compound, space group, method, result
TiPd2Cu, I4/mmm, r2SCAN meta-GGA, Ti-3d N(EF) per eV per Ti atom 1.06; Pd-4d N(EF) per eV per Pd atom 0.11; Cu-3d N(EF) per eV per Cu atom 0.11
SrPdGa4, Cmcm, r2SCAN meta-GGA, Sr-4d N(EF) per eV per Sr atom 0.31; Pd-4d N(EF) per eV per Pd atom 0.17; Ga-4s N(EF) per eV per Ga atom 0.065; Ga-4p N(EF) per eV per Ga atom 0.29
NiCo3As4, #6, r2SCAN meta-GGA, Co-3d N(EF) per eV per Co atom 0.49; Ni-3d N(EF) per eV per Ni atom 0.37; As-4s N(EF) per eV per As atom 0.038; As-4p N(EF) per eV per As atom 0.21
AlSc3O, #194, r2SCAN meta-GGA, Sc-3d N(EF) per eV per Sc atom 0.77; Al-3p N(EF) per eV per Al atom 0.14; O-2p N(EF) per eV per O atom 0.056
AuIn3Sn2S8, R3m, r2SCAN meta-GGA, Au-5d N(EF) per eV per Au atom 0.014; In-5s N(EF) per eV per In atom 0.001; In-5p N(EF) per eV per In atom 0.003; Sn-5s N(EF) per eV per Sn atom 0.11; Sn-5p N(EF) per eV per Sn atom 0.029; S-3p N(EF) per eV per S atom 0.057
Zr3Ge, #86, r2SCAN meta-GGA, Zr-4d N(EF) per eV per Zr atom 1.11; Ge-4s N(EF) per eV per Ge atom 0.022; Ge-4p N(EF) per eV per Ge atom 0.19
Zn2Mg3Ba4, #12, r2SCAN meta-GGA, Ba-5d N(EF) per eV per Ba atom 0.91; Zn-3d N(EF) per eV per Zn atom 0.004
Y4CSe, C2/c, r2SCAN meta-GGA, Y-4d N(EF) per eV per Y atom 0.72; C-2p N(EF) per eV per C atom 0.081; Se-4p N(EF) per eV per Se atom 0.039
PaRb2Te3O12, #166, r2SCAN meta-GGA, Pa-6d N(EF) per eV per Pa atom 0.045; Pa-5f N(EF) per eV per Pa atom 0.19; Te-5s N(EF) per eV per Te atom 0.15; Te-5p N(EF) per eV per Te atom 0.016; O-2p N(EF) per eV per O atom 0.045
Ni9MgGe2, #123, r2SCAN meta-GGA, Ni-3d N(EF) per eV per Ni atom 0.73; Ge-4s N(EF) per eV per Ge atom 0.033; Ge-4p N(EF) per eV per Ge atom 0.17
Ga3CuY, #107, r2SCAN meta-GGA, Y-4d N(EF) per eV per Y atom 0.43; Cu-3d N(EF) per eV per Cu atom 0.062; Ga-4s N(EF) per eV per Ga atom 0.023; Ga-4p N(EF) per eV per Ga atom 0.18
AgCa2Ge2, #12, r2SCAN meta-GGA, Ca-3d N(EF) per eV per Ca atom 0.24; Ag-4d N(EF) per eV per Ag atom 0.072; Ge-4s N(EF) per eV per Ge atom 0.012; Ge-4p N(EF) per eV per Ge atom 0.46